First-principles data

[DFT (r2SCAN)] tetragonal ScIn5O4 (space group No. 129): V/N = 19.7 Å3/atom
[r²SCAN+rVV10] Cu2HfCl6 (space group C2/c): V/N = 24.6 Å3/atom
[AM05] hexagonal Sc3ZnGa3Ge2 (space group No. 189): V/N = 17.2 Å3/atom
[r²SCAN+U] triclinic MnIn2CrO6 (space group No. 1): V/N = 11.2 Å3/atom
[PET-OMat-S (machine-learned potential)] monoclinic Au2CdGeS3Se (space group No. 8): V/N = 24.9 Å3/atom
[DFT (r2SCAN)] orthorhombic ScRhIn (space group No. 63): V/N = 18.8 Å3/atom
[MS-B86bl] orthorhombic Ba2Zn (space group No. 38): V/N = 48.1 Å3/atom
[DFT (r2SCAN)] RhBe (space group Pm-3m): V/N = 10.6 Å3/atom
[DFT (r2SCAN)] Ta2Ti3WRu6 (space group Immm): V/N = 15.0 Å3/atom
[vdW-DF3-opt2] Bi2SnSe4 (space group R-3m): V/N = 28.3 Å3/atom
[r²SCAN+U] orthorhombic V3O5F (space group No. 31): V/N = 10.2 Å3/atom
[hybrid DFT (HSE06)] rhombohedral La2RhAu (space group No. 160): V/N = 28.0 Å3/atom
[DFT (r2SCAN)] Nb5C4 (space group C2/m): V/N = 12.3 Å3/atom
[DFT (r2SCAN)] hexagonal Hf2InN (space group No. 194): V/N = 16.7 Å3/atom
[vdW-DF3-opt2] tetragonal Rh2FeSn (space group No. 139): V/N = 14.9 Å3/atom
[r²SCANh] Be4Ga2Ge3SiN10 (space group C2): V/N = 9.4 Å3/atom